At the r2SCAN level, Sc3Ni6Al2 (Im-3m) shows a mean energy of a set of vacancies of 1.94 eV. According to HSE06, K3Rb2AuO2Te (P-4m2) has a lattice constant a of 5.563 Å, a lattice constant c of 9.268 Å, a density of 3.733 g/cm³ and a mean distance to the nearest neighbour of 2.606 Å. According to r2SCAN+rVV10, hafnium zirconium aluminum oxynitride glass (Zr/(Hf+Zr+Al) = 0.36, Al/(Hf+Zr+Al) = 0.24, N/(N+O) = 0.08) (remark: a learned potential made the glass) has a density of 6.790 g/cm³, a Young's modulus of 153.740 GPa, a mean coordination of the cations of 6.032, a mean bond length of 2.072 Å and a formation energy of -3.411 eV/atom. At the HSE06 level, a random alloy of CuAl0.5Fe0.5S2 (I-42d) shows a calculated band gap of 1.79 eV. According to r2SCAN, Zr8V (I4/mmm) (biaxially strained by +1.5% in the (001) plane) (remark: doubtful) has an energy relative to the unstrained cell of 4.508 meV/atom. At the r2SCAN level, Li6Si2O7 (P-421m) shows an electron mass (in the ab plane) of 0.62 m_e and an electron mass (along c) of 0.76 m_e. At the r2SCAN+rVV10 with HSE06 band edges level, an iron-on-cadmium substitution in HgCd2S3 (Cmc21) (remark: further charges may be stable) shows a zero phonon line (hole capture at charge 0) of 1.06 eV, a relaxation energy (hole capture at charge 0) of 0.24 eV, a mean phonon energy (hole capture at charge 0) of 30 meV, a lower bound on the Huang Rhys factor (hole capture at charge 0) of 7.9, a classical barrier to nonradiative capture (hole capture at charge 0) of 0.70 eV and an emission peak if radiative (hole capture at charge 0) of 0.82 eV. According to r2SCAN+U, CsCe2Br6 (P-31m) has a site moments (Ce) of 1.41 μB. According to r2SCAN, In2GeS (I-42d) has an energy of formation of -0.35 eV per atom. At the WC level, a tantalum-on-zirconium substitution (site 4 of 4) in Sr4Zr4O11 (P1) (sublattice concentration 1/8) (remark: doubtful: it includes the strain energy of another functional's geometry) shows a substitution energy of 2.31 eV. According to r2SCAN, HfTi2Mo (P4/mmm) has a volume of 17.8 Å³ per atom. At the r2SCAN level, K2TlAcO4 (P2/m) shows a mean Bader charge (K) of 0.82 e, a mean Bader charge (Tl) of 1.41 e, a mean Bader charge (Ac) of 2.19 e and a mean Bader charge (O) of -1.31 e. According to LDA, Hf2Se2TeS (Pm) (remark: doubtful: it includes the strain energy of another functional's geometry) has an energy of mixing from HfSeTe and HfSeS in the P3m1 structure of 8.621 meV/atom. At the rSCAN level, KSrBi (F-43m) shows a volume of 45.0 Å³ per atom. At the r2SCAN+rVV10 shifted to the HSE06 gap level, Ga2GeBr6Cl2 (P-3) shows a refractive index at 589 nm (across c) of 2.07 and a refractive index at 589 nm (along c) of 2.03. According to TPSSh, NaAg3HfS4 (Ima2) (remark: doubtful: it includes the strain energy of another functional's geometry) has an energy relative to the P-43m order of 79.32 meV/atom.